Q: What does PBE+D3(BJ) give for PbSnAs2 [R3m, No. 160]?
A: The volume of the unit cell (hexagonal axes) is 403.1 Å³ and the number of atoms in the cell is 12.

Task: estimate the DFT (r2SCAN) result for VWMnCo9 [R3m].
Answer: volume of the unit cell (hexagonal axes) 409.7 Å³ and number of atoms in the cell 36

Q: What does DFT (PBEsol) give for BaGa2As2 [P21/c]?
A: The volume of the unit cell is 506.5 Å³ and the number of formula units Z is 4.

Task: estimate the DFT (r2SCAN) result for PbCuOSe [P4/nmm].
Answer: volume of the unit cell 322.6 Å³ and number of formula units Z 4

Q: What does CHGNet 0.3.0 (machine-learned potential) give for fluorite-type tin dioxide?
A: The volume of the unit cell is 136.3 Å³ and the number of atoms in the cell is 12.

Task: estimate the optPBE-vdW result for La2Ir3CuTl4 [P-4m2, No. 115].
Answer: volume of the unit cell 237.9 Å³ and number of formula units Z 1

Task: estimate the HSEsol result for K2Na2BeP2 [R-3m, No. 166].
Answer: volume of the unit cell (hexagonal axes) 575.0 Å³ and number of formula units Z 3

Task: estimate the PBE+D3(BJ) result for Pt2S2SeTe [P3m1, No. 156].
Answer: volume of the unit cell 239.7 Å³ and number of atoms in the cell 12

Task: estimate the DFT (r2SCAN) result for Ni12ZnSb3 [P4/mmm, No. 123].
Answer: volume of the unit cell 194.7 Å³ and number of formula units Z 1

Task: estimate the DFT (r2SCAN) result for La2InAlO6 [P21/c].
Answer: volume of the unit cell (20 atoms) 250.0 Å³

Q: What does N12 give for Zr2SnP [P63/mmc]?
A: The volume of the unit cell is 161.6 Å³ and the number of atoms in the cell is 8.

Task: estimate the DFT (r2SCAN) result for MnFeAl2 [Fm-3m, No. 225].
Answer: volume of the unit cell (Z = 4) 211.6 Å³

Task: estimate the DFT (PBEsol) result for WCu4 [C2/m, No. 12].
Answer: volume of the unit cell (Z = 2) 125.5 Å³

Q: What does DFT (PBEsol) give for Na2BeSiO4 [Pc, No. 7]?
A: The volume of the unit cell is 172.3 Å³, the number of formula units Z is 2 and the volume per atom is 10.77 Å³.

Q: What does r2SCAN+rVV10 give for BaSrAuSb [F-43m, No. 216]?
A: The volume of the unit cell (16 atoms) is 519.1 Å³.

Task: estimate the DFT (PBE) result for TiIrO4 [I-4m2, No. 119].
Answer: volume of the unit cell 147.4 Å³ and number of formula units Z 2